crystal & space group & system & theory & remark & result \\
\hline
C$_{20}$H$_{20}$N$_{6}$O$_{8}$Zn & #2 & - & r2SCAN+rVV10 & - & convex hull distance ΔE$_{hull}$ 184 meV atom⁻¹; cohesive energy per atom 5.00 eV per atom; theoretical density 1.86 g/cm³ \\
In0.75Ga0.25As0.5625Sb0.4375/GaSb on GaSb(001) & - & - & HSE06 + spin-orbit coupling & - & conduction band offset of the second layer with respect to the first layer 0.629 eV; valence band offset of the first layer with respect to the second layer -0.210 eV; calculated energy gap of the first layer 0.170 eV; calculated energy gap of the second layer 0.589 eV \\
crystalline W$_{3}$TaN$_{4}$/ZrO$_{2}$ stack, with 7 interfacial O atoms per nm² & - & - & DFT (r2SCAN) & a learned potential made the glass; this method failed its lab check & effective gate work function φ$_{m}$,eff 5.064 eV \\
CaSiN2 & Pbca & Ni on Ca's site, site 8c at 0.24 0.51 0.57 & r2SCAN with HSE06 band edges & further charges may be stable & (2-/4-) level relative to the valence band maximum 4.68 eV \\
RuIn3 & P42/mnm & (100) surface, ending in RuIn2 over RuIn2, from the bulk band edges & DFT (r2SCAN) & - & surface EA 3.91 eV \\
CdTe (110) [F-43m] on top of Cu$_{2}$GeS$_{3}$ (010) [Cc] & - & - & r2SCAN+rVV10 with HSE06 band edges & - & valence band offset of the film with respect to the substrate 0.00 eV; conduction band offset of the film with respect to the substrate 0.06 eV \\
lanthanum orthotantalate (LaTaO$_{4}$) & #61 & holes & HSE06 + spin-orbit coupling & - & Seebeck coefficient at 900 K and a carrier concentration of 1e+18 cm⁻³ 789 μV/K; Seebeck coefficient at 900 K and a carrier concentration of 1e+19 cm⁻³ 591 μV/K; Seebeck coefficient at 900 K and a carrier concentration of 1e+20 cm⁻³ 394 μV/K; Seebeck coefficient at 900 K and a carrier concentration of 1e+21 cm⁻³ 206 μV/K \\
Co$_{6}$RhPd & #225 & double counting: fixed, bands: pbesol, kelvin: 600 & PBEsol+DMFT at 600 K with a fixed double counting, paramagnetic & - & energy gap from paramagnetic DMFT 0.0 eV; mass renormalisation factor within DMFT 2.50; electronic specific heat coefficient γ per formula unit from dynamical mean-field theory 140.2 mJ/(mol K²); largest PM-state long-lived site magnetic moment along one axis calculated with DMFT 1.00 μ_B; largest instantaneous local magnetic moment along one axis from DMFT 1.71 μ_B \\
K$_{2}$Cu$_{5}$Te$_{5}$ & #63 & - & r2SCAN+rVV10 & metallic, and in good metals electrons carry most of the heat & K/μ 2.14; longitudinal sound velocity v$_{L}$ 2.98 km s⁻¹; transverse elastic wave velocity v$_{t}$ 1.60 km s⁻¹; mean sound speed 1.79 km s⁻¹; Θ$_{D}$ 182 K; κ$_{min}$ 0.40 W/(m·K) \\
YSc$_{2}$In$_{2}$N$_{5}$ & #160 & - & DFT-PBEsol & - & E$_{f}$ -1.13 eV per atom \\
Cs$_{3}$Rb(SeO$_{3}$)$_{2}$ & #164 & - & r2SCAN+rVV10 & - & average atomic basin volume of cesium from Bader analysis 36.2 Å3; average atomic basin volume of rubidium from Bader analysis 23.4 Å3; average atomic basin volume of selenium from Bader analysis 21.1 Å3; average atomic basin volume of oxygen from Bader analysis 17.4 Å3 \\
CsRb$_{3}$K$_{4}$I$_{8}$ & #166 & - & r2SCAN+rVV10 & - & convex hull distance ΔE$_{hull}$ 10 meV atom⁻¹; cohesive energy per atom 2.86 eV per atom; theoretical density 3.47 g/cm³; ΔE$_{f}$ with SOC -1.689 eV per atom \\